DFT results

Task: estimate the r²SCAN+D4 result for CaBi₂ (Cmcm).
Answer: unit cell volume 370.8 Å³, number of atoms in the cell 12 and volume per atom 30.90 Å³

Q: What does r²SCAN+SOC give for CaSn2S3 (P-3m1)?
A: The unit cell volume (Z = 1) is 146.6 Å³ and the volume per atom is 24.43 Å³.

Task: estimate the r²SCAN+U result for MnTiTeO₆ (P3̄1c).
Answer: unit cell volume 210.4 Å³ and number of atoms in the cell 18

Task: estimate the r2SCAN result for Ta₂V₃Si (P6₃/mmc).
Answer: unit cell volume (Z = 2) 174.7 Å³

Q: What does PBEsol give for chalcopyrite ZnSnSb₂?
A: The unit cell volume is 497.2 Å³ and the number of atoms in the cell is 16.

Task: estimate the r2SCAN result for RhCu₇ (Fm3̄m).
Answer: unit cell volume 378.2 Å³, number of formula units Z 4 and volume per atom 11.82 Å³

Q: What does HSE06 give for Hg₃PClI₂ (Pm)?
A: The unit cell volume (Z = 1) is 242.0 Å³.

Q: What does PBEsol give for Sn₄PbS₂Se₃ (Imm2)?
A: The unit cell volume (Z = 2) is 512.6 Å³ and the volume per atom is 25.63 Å³.